* rhombohedral Cr8Cu3Se16Zn in R3m, #160: r²SCAN magnetic moment per formula unit 21.60 μB
* Rb6TiCrO7 in Pc: r²SCAN (remark: another spin order may be lower) magnetic moment per formula unit 2.00 μB
* trigonal H3Mo2Ru6 in P-3m1, #164: GGA-PBE total magnetic moment per formula unit 0.00 μB
* orthorhombic AgAsCaO4 in Cmcm, #63: r2SCANh magnetic moment 0.00 μB per formula unit
* AlN: r²SCAN magnetic moment 0.00 μB per formula unit
* monoclinic Ge2S6Te in Cc, #9: r2SCAN+rVV10 total spin moment per formula unit 0.00 μB
* tetragonal Au5PdV2 in I4/mmm, #139: HSE (remark: another spin order may be lower) total spin moment per formula unit 6.30 μB
* monoclinic Li2Te3U in C2/m, #12: HSE12 magnetic moment 2.00 μB/formula unit
* orthorhombic B4InMn2W in Pmmm, #47: BEEF-vdW (remark: another spin order may be lower) net moment per formula unit 3.01 μB
* CuVO3 in R3c: r2SCANh total spin moment per formula unit 0.00 μB
* hexagonal Fe6GaMn in P-6m2, #187: GGA-PBEsol (remark: doubtful) net magnetic moment 5.83 μB/formula unit
* orthorhombic B3Nb2Rh2 in Pca21, #29: r²SCAN magnetic moment 0.00 μB per formula unit
* tetragonal F3Gd2N in P-4m2, #115: r²SCAN net magnetisation 0.00 μB per formula unit
* orthorhombic GaO2Tl in Ima2, #46: r2SCANh magnetic moment 0.00 μB per formula unit
* monoclinic MnReS4 in P2/m, #10: GGA-PBE (remark: another spin order may be lower) total magnetic moment 0.86 μB per formula unit
* CaPd5C3 in P4/mmm: r²SCAN net magnetic moment 0.00 μB/formula unit
* trigonal Se8SnVW2 in P3m1, #156: rev-vdW-DF2 (remark: another spin order may be lower) total magnetic moment per formula unit 1.0 μB
* orthorhombic Cu2PbY2 in Cmmm, #65: r²SCAN net magnetic moment 0.00 μB per formula unit
* Ag2TeO3 in P21/c: r²SCAN magnetic moment 0.00 μB/formula unit
* orthorhombic AgLi5O4 in Fddd, #70: r²SCAN net moment per formula unit 0.00 μB
* Y3Co13B2 in P6/mmm: r²SCAN net magnetisation per formula unit 17.38 μB
* tetragonal AlBiSn in I4mm, #107: r2SCAN+rVV10 net magnetisation 0.00 μB per formula unit
* VMnGe in Pnma: r²SCAN total spin moment 2.01 μB per formula unit
* quaternary Heusler CrFeCoGe in F-43m: WC (remark: another spin order may be lower) net magnetic moment 3.00 μB/formula unit